CaFe2HfO6 (space group R3, no. 146)
functional: r²SCAN
remark: not the ground state
unit cell volume (hexagonal axes): 349.1 Å³
number of formula units Z: 3